First-principles data

K3MoSe4 (I-43m), on the lattice of K3MoS4 by PBEsol+DMFT → Sommerfeld constant 22.624 mJ/(mol K²)
Ta6Ni16Si7 (Fm-3m) by DFT-r2SCAN → Cp at 300 K 664 J/(mol K), specific heat capacity at 300 K 0.299 J g⁻¹ K⁻¹, electronic heat capacity 12 J/(mol K)
tetragonal SrCu2Sn2 (P4/nmm, #129) by DFT-r2SCAN → energy above the hull (EAH) 22 meV/atom, energy of cohesion 3.57 eV/atom, density of states at the Fermi energy 0.39 per eV per atom, band value of the electronic specific heat coefficient 4.60 mJ/(mol K²), D_calc 6.80 g/cm^3, E_form (SOC) -0.352 eV/atom
hexagonal La3CuSiS7 (P6_3, #173) by DFT-r2SCAN → phonon entropy at 50 K 35 J/(mol K), phonon entropy at 100 K 115 J/(mol K), phonon entropy at 200 K 257 J/(mol K), phonon entropy at 298 K 359 J/(mol K), phonon entropy at 600 K 557 J/(mol K), phonon entropy at 1000 K 707 J/(mol K)